{"formula": "ordered Sn₀.₁₂₅Ge₀.₇₅Si₀.₁₂₅", "sg": "Amm2, No. 38", "case": "Ge_{Si}⁰ center, 32-atom cell", "xc": "B3PW91", "calculated occupied-unoccupied gap [eV]": 0.143}
{"formula": "BeGeSb₂", "sg": "I4̄2d, No. 122", "case": "Pb_{Ge} center, 1 in 10", "xc": "r2SCAN+rVV10", "calculated occupied-unoccupied gap [eV]": 0.066}
{"formula": "CsK2InCl6", "sg": "R3", "case": "neutral In vacancy, 40-atom cell", "xc": "LDA", "calculated occupied-unoccupied gap [eV]": 0.805}
{"formula": "AgAs₂In₃S₂", "sg": "P4̄m2, No. 115", "case": "V_{In}⁰ center (next to 2 As and 2 S), 32-atom cell", "xc": "PBEsol", "calculated occupied-unoccupied gap [eV]": 0.000}
{"formula": "H₆Mg₂Sr", "sg": "P4/mmm, No. 123", "case": "Au_{Mg} center, 1 in 8", "xc": "HSE06", "calculated occupied-unoccupied gap [eV]": 0.538, "net spin magnetic moment per cell [μB]": 1, "maximum local spin moment [μB]": 0.273}
{"formula": "L12 Pd₃Sn", "sg": "Pm3̄m, No. 221", "case": "Ni_{Pd} center, 1 in 24", "xc": "LDA", "calculated occupied-unoccupied gap [eV]": 0.000}
{"formula": "ordered Cd₀.₇₅Hg₀.₂₅S₀.₇₅Te₀.₂₅", "sg": "Pmm2, No. 25", "case": "P_{S} center (site 2 of 3), 1 in 12", "xc": "r2SCAN+D3(BJ)-ATM", "calculated occupied-unoccupied gap [eV]": 0.000}
{"formula": "ordered MoS₀.₂₅Se₁.₂₅Te₀.₅", "sg": "P3m1, No. 156", "case": "V_{Te}⁰ center (site 2 of 2), 36-atom cell", "xc": "r2SCAN+D3(BJ)", "calculated occupied-unoccupied gap [eV]": 0.000}
{"formula": "4H-Ge", "sg": "P63/mmc", "case": "Cr substituting for Ge (site 2 of 2), 1 in 32", "xc": "HSE06", "remark": "doubtful: the moment doesn't fit the electron count, so bands are partly filled on this k-mesh", "calculated occupied-unoccupied gap [eV]": 0.000, "net spin magnetic moment per cell [μB]": 3.492, "maximum local spin moment [μB]": 3.533}